compound & space group & method & remark & result \\
\hline
TiNbZn & Imm2 & MACE-MPA-0 (machine-learned potential) & doubtful: it relaxed to a cell whose proportions differ from the given one's by over 8% & cell volume 100.0 Å³; number of formula units Z 2 \\
monoclinic NiTaSi & C2/m & HSE06 & - & unit cell volume 159.3 Å³; number of formula units Z 4 \\